hexagonal Rh6FeIr (P-6m2, #187) (1 + 1 superlattice) was studied in PBEsol+DMFT, where its largest long-lived d-shell local moment in the paramagnetic state equals 2.694 μB and its maximum instantaneous local moment of a d shell equals 2.906 μB.
cubic Fr2PtI6 (Fm-3m, #225) was studied in r²SCAN+rVV10, where its splitting of the top two valence bands equals 0.00 eV.
Within HSE06 with spin–orbit coupling, In0.4375Al0.375Ga0.1875P/GaAs on GaAs(001) is found to have a valence band offset of the first layer with respect to the second layer of -0.702 eV, a calculated Eg(first layer) of 2.152 eV and a calculated Eg(second layer) of 1.304 eV.
tetragonal WCrSi2 (P4mm, #99) was studied in r²SCAN, where its optical reflectivity R at 450 nm equals 48 %, its optical reflectivity R at 550 nm equals 55 %, its optical reflectivity R at 633 nm equals 55 % and its optical reflectivity R at 650 nm equals 55 %.